Au4 Sr3 (R-3) by r2SCAN -> permittivity at 633 nm (ε1) -0.32, permittivity at 633 nm (ε2) 12
Ag1 Bi2 S6 U1 (R3) by r2SCAN+rVV10 -> net magnetic moment 0.00 μB per atom
NaLa2AuO6 (P21/c) by r2SCAN, from the elastic constants -> longitudinal sound speed of a polycrystal 4.97 km/s, shear sound speed of a polycrystal 2.65 km/s, Debye temperature from the elastic constants 367 K
ordered In<sub>0.875</sub>Al<sub>0.125</sub>As (F-43m), (1 0 0) slab, top layer half a plane of In, then 4 As by r2SCAN+rVV10 -> outer atoms move out from slab middle (In) -1.21 Å
B10 Ca5 O30 Sn4 Ti1 (P-1) by r2SCAN -> electron density of states mass 12 m_e, effective density of conduction states at 300 K 1.1e+21 per cm³, distance to the next conduction band 0.00 eV, hole mass 7.2 m_e, hole density of states mass 9.6 m_e, effective density of valence states at 300 K 7.5e+20 per cm³
Bi2 Pd3 S2 (I2<sub>1</sub>3), holes by r2SCAN with spin–orbit coupling (remark: The undoped crystal's own electrons and holes change the coefficient by 10 μV/K or more up to 10²¹ per cm³ at 300 K, up to 10²¹ at 600 K and up to 10²¹ at 900 K, and the second set's often at heavier doping and lower temperature too. Those values, of which some even have their sign reversed, hang on the overlap, and on giving electrons and holes the same relaxation time. r2SCAN can close a real gap) -> Seebeck coefficient at 600 K (doping 1e+18 per cm³) -4 μV/K, Seebeck coefficient at 600 K (doping 1e+19 per cm³) -4 μV/K, Seebeck coefficient at 600 K (doping 1e+20 per cm³) -3 μV/K, Seebeck coefficient at 600 K (doping 1e+21 per cm³) 1 μV/K
Co1 Mg1 O4 Pd1 (Imma) by r2SCAN+U -> bulk over shear modulus 3.03, longitudinal sound speed 6.52 km/s, transverse sound speed 3.12 km/s, mean sound speed 3.51 km/s, Debye temperature 469 K, minimum lattice thermal conductivity 1.4 W/(m K)
Cu3Ag (P63/mmc) by r2SCAN -> formation energy 0.10 eV per atom